We ran PBEsol on the point defect Nb_Ti (site 2 of 2) in Ti3LaBa2O9 in P2/m (1 in 6) and found that its density of states within about 0.4 eV of the Fermi level is 0.243 states/eV per atom.

When the point defect Vac_Ge^{0} in Pd3BaGe in Imma (30-atom cell) is calculated with r2SCAN, the density of states within about 0.4 eV of the Fermi level is 0.357 states/eV per atom.

We ran HSE12 on HfVGe in P4/nmm and found that its density of states within about 0.4 eV of the Fermi level is 0.285 states/eV per atom.

When Zn2Ga3Y3N2 in R-3m (on the lattice of Y3Sc3Zn2N2) is calculated with r2SCAN, the density of states within about 0.4 eV of the Fermi level is 0.558 states/eV per atom.

When the point defect Vac_Ag^{0} in Ag2Pd7Ca3 in C2/m (36-atom cell) is calculated with TM, the density of states within about 0.4 eV of the Fermi level is 0.498 states/eV per atom.

When PbSn2Au3 in R32 is calculated with HSE12, the density of states within about 0.4 eV of the Fermi level is 0.300 states/eV per atom.

When 1T-hafnium ditelluride in P-3m1 is calculated with LDA, the density of states within about 0.4 eV of the Fermi level is 0.317 states/eV per atom, the shear modulus (Hill average) is 28.61 GPa, the Young's modulus (Hill average) is 69.24 GPa, the elastic constant C11 is 90.84 GPa, the elastic constant C12 is 19.69 GPa and the elastic constant C13 is 18.77 GPa.

We ran GAM on Ga2CoFe5 in Pbam and found that its density of states within about 0.4 eV of the Fermi level is 0.677 states/eV per atom, its spin polarisation near the Fermi level is -53.83 % and its largest spin moment on one atom is 2.618 μB.